Rb2AuI6 [P-1]; r²SCAN+rVV10; E_above_hull: 78 meV/atom; cohesive energy: 2.32 eV per atom; total DOS at the Fermi energy: 0.16 per eV per atom; band-structure Sommerfeld coefficient γ_band: 3.33 mJ/(mol K²); volumetric mass density: 4.73 g cm⁻³; formation energy E_f calculated with spin–orbit coupling (SOC): -0.733 eV per atom
V4W4Mo5 [C2/m]; r2SCAN; E_above_hull: 34 meV/atom; cohesive energy: 6.14 eV per atom; total DOS at the Fermi energy: 0.48 per eV per atom; band-structure Sommerfeld coefficient γ_band: 14.7 mJ/(mol K²); volumetric mass density: 12.11 g cm⁻³; formation energy E_f calculated with spin–orbit coupling (SOC): -0.074 eV per atom
Zr4Ta2Ga3C3 [C2/c]; r2SCAN; E_above_hull: 0.0 meV/atom; cohesive energy: 6.64 eV per atom; total DOS at the Fermi energy: 0.30 per eV per atom; band-structure Sommerfeld coefficient γ_band: 8.5 mJ/(mol K²); volumetric mass density: 8.49 g cm⁻³; formation energy E_f calculated with spin–orbit coupling (SOC): -0.801 eV per atom
Ni2Ru [C2/m]; r2SCAN; E_above_hull: 107 meV/atom; cohesive energy: 5.09 eV per atom; total DOS at the Fermi energy: 1.10 per eV per atom; band-structure Sommerfeld coefficient γ_band: 7.80 mJ/(mol K²); volumetric mass density: 10.41 g cm⁻³
Y4PtS2 [Cmcm]; r2SCAN; E_above_hull: 13 meV/atom; cohesive energy: 5.73 eV per atom; total DOS at the Fermi energy: 0.47 per eV per atom; band-structure Sommerfeld coefficient γ_band: 7.70 mJ/(mol K²); volumetric mass density: 6.12 g cm⁻³; formation energy E_f calculated with spin–orbit coupling (SOC): -1.716 eV per atom
La4Ag2N [I4/mmm]; r2SCAN; E_above_hull: 60 meV/atom; cohesive energy: 4.31 eV per atom; total DOS at the Fermi energy: 0.94 per eV per atom; band-structure Sommerfeld coefficient γ_band: 15.47 mJ/(mol K²); volumetric mass density: 6.61 g cm⁻³
Sc2Ni2Zn [Immm]; r2SCAN; E_above_hull: 0.0 meV/atom; cohesive energy: 4.26 eV per atom; total DOS at the Fermi energy: 0.59 per eV per atom; band-structure Sommerfeld coefficient γ_band: 7.00 mJ/(mol K²); volumetric mass density: 5.79 g cm⁻³
Pd4AuGa [Cmmm]; r2SCAN; E_above_hull: 66 meV/atom; cohesive energy: 4.09 eV per atom; total DOS at the Fermi energy: 0.36 per eV per atom; band-structure Sommerfeld coefficient γ_band: 5.10 mJ/(mol K²); volumetric mass density: 12.58 g cm⁻³; formation energy E_f calculated with spin–orbit coupling (SOC): -0.312 eV per atom